DFT results

When orthorhombic BiSeI [Pnma] is calculated with r2SCAN+D4, the density is 6.82 g/cm3 and the energy relative to competing phases is -14 meV per atom. Measurements on it find a density of 7.16 g/cm³ (298 K, X-ray).
When rhombohedral AlGeSe [R-3m] is calculated with optB86b-vdW, the density is 4.03 g/cm3 and the energy relative to competing phases is 12 meV per atom.
We ran r2SCAN+rVV10 on orthorhombic BiHgO2I [Cmcm] and found that its density is 9.01 g/cm3 and its cohesive energy is 2.88 eV atom⁻¹.
When MgPt2Al4 [R-3m] is calculated with r2SCAN meta-GGA, the density is 7.76 g/cm3, the energy relative to competing phases is 13 meV per atom, the cohesive energy is 4.76 eV atom⁻¹ and the total density of states (TDOS) at E_F is 0.25 per eV per atom.
We ran r2SCAN meta-GGA on Zr5MnAl3 [P63/mcm] and found that its density is 5.48 g/cm3, its cohesive energy is 5.07 eV atom⁻¹ and its total density of states (TDOS) at E_F is 0.764 per eV per atom.
We ran r2SCAN meta-GGA on trigonal Ba3Ir2H12 [P-3m1] and found that its density is 5.81 g/cm3 and its cohesive energy is 3.52 eV atom⁻¹.
When NaMn2HS2 [I4mm] is calculated with r2SCAN meta-GGA, the density is 3.00 g/cm3 and the cohesive energy is 3.46 eV atom⁻¹.
When CuMnF6 [P-1] is calculated with DFT (PBE), the density is 3.87 g/cm3, the energy relative to competing phases is -38 meV per atom and the cohesive energy is 3.82 eV atom⁻¹.
When monoclinic VOBrCl [C2] is calculated with r2SCAN+rVV10, the density is 3.80 g/cm3, the energy relative to competing phases is 1 meV per atom and the cohesive energy is 4.46 eV atom⁻¹.
When Be3N2 [Ia-3] is calculated with r2SCAN+rVV10, the density is 2.75 g/cm3, the energy relative to competing phases is -1242 meV per atom and the cohesive energy is 5.51 eV atom⁻¹. When it is measured, the density is 2.73 g/cm³ (cubic D5_3).
We ran r2SCAN meta-GGA on monoclinic LiSi2As3 [Cc] and found that its density is 3.73 g/cm3, its energy relative to competing phases is 32 meV per atom and its cohesive energy is 3.52 eV atom⁻¹.
We ran r2SCAN meta-GGA on rhombohedral RbPbLu4Te4 [R-3m] and found that its density is 7.96 g/cm3, its energy relative to competing phases is 28 meV per atom, its cohesive energy is 4.27 eV atom⁻¹ and its total density of states (TDOS) at E_F is 0.28 per eV per atom.
When monoclinic RbBa3(N3)Te3 [P2/m] is calculated with r2SCAN meta-GGA, the density is 4.46 g/cm3, the energy relative to competing phases is 18 meV per atom and the cohesive energy is 4.13 eV atom⁻¹.
We ran r2SCAN meta-GGA on orthorhombic K2PbO3 [Cmc21] and found that its density is 4.98 g/cm3, its energy relative to competing phases is 28 meV per atom and its cohesive energy is 3.55 eV atom⁻¹.
When monoclinic HgPdS2 [P21/c] is calculated with r2SCAN+rVV10, the density is 7.58 g/cm3, the energy relative to competing phases is 8 meV per atom and the cohesive energy is 3.18 eV atom⁻¹.
When CaZrNi2Bi2 [P-4m2] is calculated with r2SCAN meta-GGA, the density is 8.64 g/cm3 and the cohesive energy is 4.17 eV atom⁻¹.